First-principles data

calcium hexafluorotitanate (C2/m) was studied in DFT-HSE06, where its unit cell volume (16 atoms) equals 281.2 Å³. La16RuO16Se3S8 (Cm) was studied in DFT-r2SCAN, where its volume of the unit cell equals 1812 Å³ and its number of atoms in the cell equals 88. Within DFT-r2SCAN, Cr2CoIr (I4/mmm) is found to have a volume of the conventional unit cell (Z = 2) of 102.6 Å³. Within DFT-PBEsol, WRu3 (P63/mmc) is found to have a unit cell volume of 111.0 Å³ and a number of atoms in the cell of 8. Within SevenNet-l3i5 (machine-learned potential), V6AlSb (Pm-3) is found to have a volume of the unit cell (Z = 1) of 116.2 Å³. Within r2SCAN+rVV10, ReTeS (F-43m) is found to have a unit-cell volume of 1025 Å³ and a number of atoms in the cell of 48. CaLaIn4 (Imm2) was studied in DFT-r2SCAN, where its unit cell volume (12 atoms) equals 335.0 Å³. TaIrNi2 (P4/mmm) was studied in r2SCAN+rVV10, where its conventional cell volume equals 51.77 Å³ and its number of atoms in the cell equals 4. Within PET-OMat-S+D3(BJ) (machine-learned potential), InGaSe3 (C2/m) is found to have a unit cell volume of 522.5 Å³, a number of atoms in the cell of 20 and a volume per atom of 26.13 Å³. MgCd3S4 (R3m) was studied in DFT (LDA), where its volume of the conventional unit cell (hexagonal axes, 24 atoms) equals 565.1 Å³. cesium tin iodide (I4/mcm) was studied in DFT-PBEsol, where its unit cell volume (Z = 4) equals 906.5 Å³ and its volume per atom equals 45.32 Å³. Within optB88-vdW+U, LiCdAlS3 (Cm) is found to have a unit cell volume of 259.3 Å³, a number of atoms in the cell of 12 and a volume per atom of 21.61 Å³.